- Rb2SO2F4 (I4/mmm): SevenNet-0 (machine-learned potential) volume of the conventional unit cell (18 atoms) 329.3 Å³
- FeSe2 (P-3m1): r2SCAN+rVV10 unit cell volume (3 atoms) 58.47 Å³, volume per atom 19.49 Å³
- LiInBr2 (I4/mcm): r2SCAN+rVV10 unit cell volume 421.3 Å³, number of atoms in the cell 16, volume per atom 26.33 Å³
- ZnCdSn2O6 (Cm): PBE volume of the unit cell 273.7 Å³, number of atoms in the cell 20
- La2Fe2Al2C (C2/m): OFR2 unit cell volume (Z = 2) 259.3 Å³, volume per atom 18.52 Å³
- HgTiCO (P3m1): MACE-MPA-0 (machine-learned potential) unit cell volume (Z = 1) 60.50 Å³
- BaCuZnIn (R3m): SevenNet-0 (machine-learned potential) unit cell volume (hexagonal axes, 12 atoms) 318.6 Å³
- ScAl2Te4 (R-3m): PBEsol unit cell volume (hexagonal axes, 21 atoms) 632.5 Å³
- LiNbIrAl (P4_222): PBEsol volume of the conventional unit cell (Z = 4) 234.3 Å³
- MgNi2Ga (Pm-3m): r2SCAN+rVV10 unit cell volume (16 atoms) 202.1 Å³
- Ti2SnS3Se3 (P3m1): rev-vdW-DF2 volume of the conventional unit cell 195.3 Å³, number of formula units Z 1, volume per atom 21.70 Å³
- InGa2AlAsSb3 (Cm): LDA cell volume V 444.8 Å³, number of atoms in the cell 16
- ZnMnO3 (R3c): PBE unit cell volume (hexagonal axes) 291.0 Å³, number of atoms in the cell 30
- Sr2PoS (P4/mmm): r2SCAN+D3(BJ)-ATM volume of the unit cell 135.1 Å³, number of atoms in the cell 4, volume per atom 33.78 Å³
- RbNa3SnO3 (P-3): r²SCAN unit cell volume (16 atoms) 362.4 Å³
- MgZnSn4O10 (Amm2): SevenNet-0 (machine-learned potential) volume of the unit cell 434.9 Å³, number of atoms in the cell 32
- Ba2AuSe2Br (R-3m): r²SCAN cell volume V (hexagonal axes, Z = 3) 705.2 Å³
- CuZrIO6 (P312): HSE06+D3 unit cell volume 119.6 Å³, number of formula units Z 1, volume per atom 13.29 Å³
- RuNiGe (P6_3/mmc): PBEsol volume of the unit cell 76.31 Å³, number of atoms in the cell 6
- LiOsWO6 (P-31c): r²SCAN volume of the conventional unit cell 186.7 Å³, number of formula units Z 2, volume per atom 10.37 Å³
- GeSiCSn (P3m1): PBEsol unit cell volume 73.61 Å³, number of atoms in the cell 4
- YPdBi2 (P4/nmm): PET-OMAD-S (machine-learned potential) unit cell volume (8 atoms) 194.0 Å³, volume per atom 24.25 Å³
- AgZn3 (I4/mmm): HSE06 unit cell volume (Z = 2) 123.0 Å³
- YPtAs (P6_3/mmc): r²SCAN conventional cell volume (Z = 4) 242.3 Å³
- Cu4SiO6 (C222): r2SCAN+U unit-cell volume 240.9 Å³, number of formula units Z 2, volume per atom 10.95 Å³
- NiAs-type NiSe: MACE-MPA-0 (machine-learned potential) cell volume V (4 atoms) 62.36 Å³
- WZ InP: GFN1-xTB (tight binding) cell volume V 106.8 Å³, number of atoms in the cell 4
- PbTiO2 (Pca21): r2SCAN+U+rVV10 cell volume (Z = 20) 1267 Å³
- Mo6SnGe (P4/mmm): PBEsol volume of the unit cell (8 atoms) 125.2 Å³
- CsAuAsS3 (C2/m): r2SCAN+rVV10 cell volume 675.8 Å³, number of atoms in the cell 24
- MgCd2Te3 (Cc): r2SCAN+rVV10 volume of the conventional unit cell 820.1 Å³, number of formula units Z 4
- PbCoPaO5 (C2/c): r2SCAN+U unit cell volume (32 atoms) 507.2 Å³